Within RPBE, C15 MgCu2 (remark: −0.83 eV and −0.95 eV on other faces) is found to have an E_ads of OH (RPBE) of -1.22 eV.
Within RPBE, ordered TiIn0.2Al0.8 (P4/mmm) (remark: −1.72 eV and −1.03 eV on other faces) is found to have an E_ads of OH (RPBE) of -1.981 eV.